Computed values

ZnSc2GeO6 [R3] | r²SCAN | vibrational entropy S_vib at T = 50 K: 8 J/(mol K) | vibrational entropy S_vib at T = 100 K: 36 J/(mol K) | vibrational entropy S_vib at T = 200 K: 108 J/(mol K) | vibrational entropy S_vib at T = 298 K: 175 J/(mol K) | vibrational entropy S_vib at T = 600 K: 323 J/(mol K) | vibrational entropy S_vib at T = 1000 K: 445 J/(mol K)
BaSrMgP2 [Cmc21] | r²SCAN+rVV10 | vibrational entropy S_vib at T = 50 K: 19.0 J/(mol K) | vibrational entropy S_vib at T = 100 K: 57.5 J/(mol K) | vibrational entropy S_vib at T = 200 K: 122.0 J/(mol K) | vibrational entropy S_vib at T = 298 K: 167.0 J/(mol K) | vibrational entropy S_vib at T = 600 K: 251.0 J/(mol K) | vibrational entropy S_vib at T = 1000 K: 314.0 J/(mol K)
Pt7MgGe2 [I4/mmm] | r²SCAN | energy above the convex hull: 0.0 meV atom⁻¹ | cohesive energy (E_coh): 5.44 eV atom⁻¹ | density of states at the Fermi level: 0.49 per eV per atom | Sommerfeld parameter γ from the bare DOS at E_F: 11.6 mJ/(mol K²) | calculated density: 15.9 g/cm³ | SOC-corrected formation energy: -0.474 eV atom⁻¹
a-B0.7Al0.3O0.879N0.414 | r²SCAN+rVV10 (remark: a learned potential made the glass) | vibrational entropy (300 K): 1.36 k_B per atom | ZPVE: 123 meV atom⁻¹
Sc4Au2In5 [P2/m] | r²SCAN | energy above the convex hull: 27 meV atom⁻¹ | cohesive energy (E_coh): 3.79 eV atom⁻¹ | density of states at the Fermi level: 0.46 per eV per atom | Sommerfeld parameter γ from the bare DOS at E_F: 11.9 mJ/(mol K²) | calculated density: 7.91 g/cm³ | SOC-corrected formation energy: -0.633 eV atom⁻¹
amorphous 55.6ZrO2-33.3TiO2-11.1La2O3 (mol%) | r²SCAN+rVV10 (remark: a learned potential made the glass) | vibrational entropy (300 K): 2.36 k_B per atom | ZPVE: 67.2 meV atom⁻¹
Al3Co2Y [P6/mmm] | r²SCAN | energy above the convex hull: 56 meV atom⁻¹ | cohesive energy (E_coh): 4.52 eV atom⁻¹ | density of states at the Fermi level: 0.51 per eV per atom | Sommerfeld parameter γ from the bare DOS at E_F: 7.20 mJ/(mol K²) | calculated density: 5.07 g/cm³
Cu5Sn4 with Al on 2 of 12 Sn sites | r²SCAN | reaction volume change ΔV/V_0 (elements → compound): -5.18 % | enthalpy of formation from the elements: -0.0534 eV/atom | E(compound) − E(competing phases): 0.041 eV/atom